DFT results

Q: What does HSE06 give for CsRbHg3Sn2S8 (P1) (remark: doubtful: it relaxed to a cell whose proportions differ from the given one's by over 8%)?
A: The θ_D^el is 92.79 K.